orthorhombic InAsSe3 (Cmc21), In_As, growth conditions most conducive to defect formation / r2SCAN+rVV10 with HSE06 band edges (remark: further charges may be stable) / formation energy at the VBM for charge state 0 0.04 eV / formation energy at the VBM for charge state -1 1.43 eV / formation energy at the VBM for charge state -2 2.72 eV
orthorhombic Cd2ZnSe2S (Cmc21), Li_Zn, growth conditions most conducive to defect formation / r2SCAN+rVV10 with HSE06 band edges / formation energy at the VBM for charge state 0 1.09 eV / formation energy at the VBM for charge state -1 1.18 eV
tetragonal Ba4In2Te2Se5 (P4/mbm), Ni_In, growth conditions most conducive to defect formation / r2SCAN+rVV10 with HSE06 band edges / formation energy at the VBM for charge state +3 1.50 eV / formation energy at the VBM for charge state +2 1.30 eV / formation energy at the VBM for charge state +1 0.94 eV / formation energy at the VBM for charge state 0 1.13 eV / formation energy at the VBM for charge state -1 1.97 eV / formation energy at the VBM for charge state -2 4.15 eV
cubic yttrium oxide (Ia-3), Ho_Y, position 24d, fractional coordinates 0.28, 0, 0.25, growth limit with the lowest E_form for this defect / r2SCAN with HSE06 band edges (remark: further charges may be stable) / formation energy at the VBM for charge state 0 0.10 eV
sulvanite copper niobium sulfide, F_S, growth conditions most conducive to defect formation / r2SCAN with HSE06 band edges / formation energy at the VBM for charge state +1 0.50 eV / formation energy at the VBM for charge state 0 2.25 eV / formation energy at the VBM for charge state -1 4.75 eV
α-YSF (P4/nmm), N on S's site, in the growth that favours it most / r2SCAN with HSE06 band edges / formation energy at the VBM for charge state +1 1.65 eV / formation energy at the VBM for charge state -1 3.43 eV
bismuthinite (bismuth sulfide) (Pnma), V_S, Wyckoff position 4c at (0.21, 0.25, 0.31), growth conditions giving the defect its lowest formation energy / r2SCAN+rVV10 with HSE06 band edges (remark: further charges may be stable) / formation energy at the VBM for charge state +2 -1.92 eV / formation energy at the VBM for charge state +1 -0.09 eV / formation energy at the VBM for charge state 0 1.17 eV
AgSO3F (P21), F vacancy, site 2a at 0.24 0.76 0.62, in the growth that favours it most / r2SCAN with HSE06 band edges / formation energy at the VBM for charge state +1 -0.27 eV / formation energy at the VBM for charge state 0 0.89 eV / formation energy at the VBM for charge state -1 2.92 eV
BaYCuTe3 (Cmcm), Mg on Y's site, in the growth that favours it most / r2SCAN+rVV10 with HSE06 band edges / formation energy at the VBM for charge state 0 0.62 eV / formation energy at the VBM for charge state -1 0.65 eV
SrCu2O2 (I41/amd), N on O's site, in the growth that favours it most / r2SCAN with HSE06 band edges (remark: further charges may be stable) / formation energy at the VBM for charge state 0 3.27 eV / formation energy at the VBM for charge state -1 4.67 eV
ilmenite-type CuVO3 (R-3), N_O, growth conditions most conducive to defect formation / r2SCAN with HSE06 band edges / formation energy at the VBM for charge state 0 3.20 eV / formation energy at the VBM for charge state -1 3.33 eV
orthorhombic Mg4Se3S (Pmn21), Br_Se, 2a site at x = 0, y = 0.16, z = 0.62, growth conditions giving the lowest defect formation energy / r2SCAN+rVV10 with HSE06 band edges (remark: further charges may be stable) / formation energy at the VBM for charge state +1 -2.24 eV / formation energy at the VBM for charge state -1 5.96 eV
rhombohedral gallium(II) sulfide (R-3m), Se_S, growth conditions most conducive to defect formation / r2SCAN+rVV10 with HSE06 band edges / formation energy at the VBM for charge state 0 0.10 eV / formation energy at the VBM for charge state -2 5.23 eV
6H-zinc sulfide, P_S, 2b site at fractional coordinates 1/3, 2/3, 0.29, optimal growth conditions for forming this defect / r2SCAN with HSE06 band edges / formation energy at the VBM for charge state +1 1.05 eV / formation energy at the VBM for charge state 0 1.30 eV / formation energy at the VBM for charge state -1 2.30 eV
trigonal HgCdTe2 (P3m1), Nd_Hg, growth conditions most conducive to defect formation / r2SCAN+rVV10 with HSE06 band edges / formation energy at the VBM for charge state +1 0.81 eV / formation energy at the VBM for charge state 0 1.42 eV
tetragonal tricadmium silicate (P4/nmm), F_O, Wyckoff position 2c at (0.25, 0.25, 0.89), growth conditions giving the defect its lowest formation energy / r2SCAN with HSE06 band edges (remark: further charges may be stable; Its formation energy is below zero at every Fermi level, so either the crystal takes up this defect in bulk, or a competing phase that would limit it isn't listed) / formation energy at the VBM for charge state +1 -2.76 eV / formation energy at the VBM for charge state 0 -0.26 eV
BaGe2P2 (P42mc), Ba vacancy, site 2a at 0 0 0, in the growth that favours it most / r2SCAN with HSE06 band edges / formation energy at the VBM for charge state 0 1.93 eV / formation energy at the VBM for charge state -1 1.95 eV / formation energy at the VBM for charge state -2 2.00 eV
P-phase copper(I) tetrathiomolybdate, P_S, growth conditions most conducive to defect formation / r2SCAN+rVV10 with HSE06 band edges / formation energy at the VBM for charge state +1 1.90 eV / formation energy at the VBM for charge state 0 2.13 eV / formation energy at the VBM for charge state -1 3.32 eV
cubic In7AlAs8 (F-43m), V_Al, growth conditions most conducive to defect formation / r2SCAN+rVV10 with HSE06 band edges (remark: further charges may be stable) / formation energy at the VBM for charge state +1 2.16 eV / formation energy at the VBM for charge state 0 2.78 eV / formation energy at the VBM for charge state -1 3.51 eV / formation energy at the VBM for charge state -3 4.23 eV
trigonal Li3SmSb2 (P-3m1), Te_Sb, growth conditions most conducive to defect formation / r2SCAN with HSE06 band edges / formation energy at the VBM for charge state +1 0.00 eV / formation energy at the VBM for charge state 0 0.07 eV
Dy2ZnS4 (Pnma), Zn on S's site, site 8d at 0.17 0.52 0.25, in the growth that favours it most / r2SCAN with HSE06 band edges (remark: further charges may be stable) / formation energy at the VBM for charge state +4 -4.03 eV / formation energy at the VBM for charge state +3 -2.23 eV / formation energy at the VBM for charge state +2 -1.55 eV / formation energy at the VBM for charge state +1 0.93 eV / formation energy at the VBM for charge state 0 3.31 eV / formation energy at the VBM for charge state -1 6.36 eV
rhombohedral magnesium thioaluminate (R-3m), S_i, growth conditions most conducive to defect formation / r2SCAN+rVV10 with HSE06 band edges (remark: further charges may be stable) / formation energy at the VBM for charge state 0 1.67 eV / formation energy at the VBM for charge state -1 4.08 eV / formation energy at the VBM for charge state -2 5.44 eV
cubic La3Au3Bi4 (I-43d), V_Bi, growth conditions most conducive to defect formation / r2SCAN+rVV10 with HSE06 band edges / formation energy at the VBM for charge state +1 1.49 eV / formation energy at the VBM for charge state 0 1.97 eV / formation energy at the VBM for charge state -1 2.54 eV / formation energy at the VBM for charge state -2 3.35 eV / formation energy at the VBM for charge state -3 4.25 eV
In3AsSe6 (P-1), Se vacancy, site 2i at 0.26 0.95 0.09, in the growth that favours it most / r2SCAN+rVV10 with HSE06 band edges (remark: further charges may be stable) / formation energy at the VBM for charge state +2 -0.22 eV / formation energy at the VBM for charge state +1 1.05 eV / formation energy at the VBM for charge state 0 1.41 eV